We ran MACE-MPA-0 (machine-learned potential) on AlCu (Pm-3m) and found that its conventional cell volume is 26.45 Å³, its number of atoms in the cell is 2 and its volume per atom is 13.23 Å³. We ran WC on trigonal CaMg2Bi2 (P-3m1) and found that its conventional cell volume (Z = 1) is 149.7 Å³. We ran r²SCAN on tetragonal LaAu2Ge2 (I4/mmm) and found that its conventional cell volume (Z = 2) is 209.5 Å³. We ran r²SCAN on monoclinic KBe4(BO3)3 (P2/c) and found that its conventional cell volume (34 atoms) is 310.1 Å³. When cubic Zr6CdAg (Pm-3) is calculated with HSE, the conventional cell volume (8 atoms) is 174.3 Å³. When NiGaTe2 (Pc) is calculated with r2SCAN+rVV10, the conventional cell volume is 383.2 Å³ and the number of formula units Z is 4. We ran r²SCAN on MgTa2Mn (P4/nmm) and found that its conventional cell volume is 1374 Å³, its number of formula units Z is 20 and its volume per atom is 17.17 Å³. We ran LAK on tetragonal GaInN2 (P4/mmm) and found that its conventional cell volume is 45.99 Å³ and its number of formula units Z is 1.